Computed values

PBEsol run on Ta2TiSi2C5 (space group P3m1) finished: conventional cell volume = 122.3 Å³, number of formula units Z = 1, volume per atom = 12.23 Å³
r2SCAN+rVV10 run on TiMo2TaO8 (space group Pmm2) finished: conventional cell volume = 137.8 Å³, number of atoms in the cell = 12
r²SCAN run on CaYAuSe3 (space group Pnma) finished: conventional cell volume = 591.6 Å³, number of formula units Z = 4
r2SCAN+rVV10 run on RbRu2P2 (space group I4/mmm) finished: conventional cell volume = 209.5 Å³, number of formula units Z = 2
r²SCAN run on Sr2Ir3Sn5 (space group Ibam) finished: conventional cell volume = 924.0 Å³, number of formula units Z = 4, volume per atom = 23.10 Å³
vdW-DF-cx run on tetradymite (Bi2Te2S) (space group R-3m) finished: conventional cell volume (hexagonal axes) = 464.5 Å³, number of atoms in the cell = 15, volume per atom = 30.97 Å³
PET-OMat-S (machine-learned potential) run on NaLiZnGeSe4 (space group Pc) finished: conventional cell volume = 423.0 Å³, number of atoms in the cell = 16
r²SCAN run on Ta7Co6 (space group R-3m) finished: conventional cell volume (hexagonal axes) = 549.2 Å³, number of atoms in the cell = 39
r²SCAN run on Ba6AuInN2 (space group Amm2) finished: conventional cell volume = 662.8 Å³, number of formula units Z = 2
r²SCAN run on YTiN (space group Cmm2) finished: conventional cell volume (Z = 52) = 2557 Å³
MACE-MPA-0 (machine-learned potential) run on PbGeTeO6 (space group P-6c2) finished: conventional cell volume = 258.3 Å³, number of atoms in the cell = 18
PBE run on PdCo3Si4 (space group Pm) finished: conventional cell volume = 100.3 Å³, number of atoms in the cell = 8
PBEsol run on AgInSn (space group R3m) finished: conventional cell volume (hexagonal axes) = 202.4 Å³, number of formula units Z = 3
MACE-MPA-0 (machine-learned potential) run on MgPb3Se2Te2 (space group Cmmm) finished: conventional cell volume = 491.8 Å³, number of formula units Z = 2
r²SCAN run on Ti4AgIn (space group Cmmm) finished: conventional cell volume = 213.5 Å³, number of formula units Z = 2
r²SCAN run on YCoSi (space group P4/nmm) finished: conventional cell volume = 103.9 Å³, number of formula units Z = 2
MACE-MPA-0 (machine-learned potential) run on keutschite (AgCu2AsS4) finished: conventional cell volume = 318.7 Å³, number of atoms in the cell = 16
r²SCAN run on SrTlO2Br (space group P21/m) finished: conventional cell volume = 248.7 Å³, number of atoms in the cell = 10, volume per atom = 24.87 Å³
PBEsol run on Ni5SiP (space group P4/mmm) finished: conventional cell volume (7 atoms) = 75.94 Å³
HSE06 run on InAlGaAs2Sb (space group P1) finished: conventional cell volume (Z = 2) = 319.7 Å³, volume per atom = 26.64 Å³
PBE+U run on Li2MnNiO3 (space group P212121) finished: conventional cell volume = 302.7 Å³, number of formula units Z = 4, volume per atom = 10.81 Å³
LAK run on Ag2CO3 (space group P21/m) finished: conventional cell volume (12 atoms) = 158.4 Å³
r2SCAN+rVV10 run on Cs2YInCl6 (space group Fm-3m) finished: conventional cell volume = 1402 Å³, number of atoms in the cell = 40
PBEsol run on ZrNbVGe6 (space group P2) finished: conventional cell volume = 143.3 Å³, number of atoms in the cell = 9
PET-OMat-S (machine-learned potential) run on Mn2Co2PtNi3 (space group C2/m) (remark: not the ground state) finished: conventional cell volume (Z = 2) = 193.3 Å³
r2SCAN-L run on MnInAl2 (space group I4/mmm) finished: conventional cell volume = 127.8 Å³, number of formula units Z = 2, volume per atom = 15.97 Å³
PBEsol run on Ta3CN2 (space group Amm2) finished: conventional cell volume = 137.5 Å³, number of atoms in the cell = 12, volume per atom = 11.46 Å³
MACE-MPA-0 (machine-learned potential) run on Sn2SSe2Te (space group Imm2) finished: conventional cell volume (24 atoms) = 684.2 Å³
HSE06 run on Fe2CrCSn (space group P4/mmm) (remark: doubtful) finished: conventional cell volume (Z = 1) = 70.63 Å³, volume per atom = 14.13 Å³
PBE run on Mg2SnSiO6 (space group R3) finished: conventional cell volume (hexagonal axes) = 309.2 Å³, number of formula units Z = 3
rev-vdW-DF2 run on PbGeF2I2 (space group R-3m) finished: conventional cell volume (hexagonal axes) = 462.1 Å³, number of atoms in the cell = 18
HSE06 run on BaSrAgBi (space group F-43m) finished: conventional cell volume = 565.3 Å³, number of atoms in the cell = 16